Computed values

* Zn7BeTe8 in F-43m, (331) face: r2SCAN+rVV10 γ_surf 0.56 J m⁻²
* ordered LaGa0.5Al1.5 in Fmmm: DFT-r2SCAN mean atomic volume 25.2 Å3/atom
* Pr2Re3Si5 in P4/mnc: DFT-r2SCAN number of electrons in occupied 5d states per Pr atom 2.4, Pr 5d-band center vs. E_F (occupied states) -2.79 eV, number of electrons in occupied 5d states per Re atom 6.2, Re 5d-band center vs. E_F (occupied states) -2.59 eV, number of electrons in occupied 3p states per Si atom 2.7, Si 3p-band center vs. E_F (occupied states) -3.79 eV
* Y2Pd3CuAl4 in P-4m2: DFT-r2SCAN ε_2^inter(0.5 eV) 90, ε_2^inter(0.75 eV) 45, ε_2^inter(1 eV) 24, ε_2^inter(1.25 eV) 17, ε_2^inter(1.5 eV) 17, ε_2^inter(2 eV) 7.7
* Cu2ZrIn in Fm-3m: DFT-r2SCAN Cu 3d partial density of states at the Fermi level per eV per Cu atom 0.075, Zr 4d partial density of states at the Fermi level per eV per Zr atom 0.75, In 5s partial density of states at the Fermi level per eV per In atom 0.009, In 5p partial density of states at the Fermi level per eV per In atom 0.19
* YBS3O12 in C2/c: DFT-r2SCAN E_f -1.99 eV/atom
* ordered Ta0.5Nb0.5S2 in Pm: r2SCAN+rVV10 shifted to the HSE06 gap calculated energy difference ΔE (absorption onset minus band gap) 0.11 eV, E_onset (direct absorption, α = 10/μm) 0.68 eV, α at 589 nm (direct transitions only) 11 per μm, ideal solar cell efficiency for a 0.5 μm thick absorber with direct absorption only 14.5 %
* Li2HfAl9 in P4/mmm: DFT-r2SCAN R at λ = 450 nm 71 %, R at λ = 550 nm 70 %, R at λ = 633 nm 68 %, R at λ = 650 nm 68 %
* amorphous Si0.56Al0.25Ta0.19O1.22N0.5: DFT-HSE06 (remark: a learned potential made the glass) calculated E_g (with band tails) 3.816 eV
* V4ZnGeN2 in P-6m2: DFT-r2SCAN net spin moment 0.00 Bohr magnetons per atom
* ordered Mg0.5Zn0.5GaAlO4 in Imm2: DFT-HSE06 mean atomic volume 9.9 Å3/atom
* NaMg2Si3O8(OH) in P-1: DFT-r2SCAN calculated density 3.04 g/cm^3, energy above the lowest-energy combination of other phases 14 meV per atom, atomisation energy per atom 5.68 eV/atom
* Au3AsS3 in P-3m1: r2SCAN+rVV10 net spin moment 0.00 Bohr magnetons per atom
* silver thiophosphate (Ag3PS4) in Pmn21, O(S) center, site 2a: 0 0.81 0.16: r2SCAN with HSE06 band edges (0/−2) charge transition level above the VBM 1.91 eV, (0/−2) charge transition level below the CBM 0.33 eV
* ScGa in Pnma: DFT-PBEsol elastic Debye temperature θ_D 403.2 K
* Ca2Ge2Si in C2/m: DFT-r2SCAN ε_2^inter(3 eV) 16, ε_2^inter(5 eV) 7.5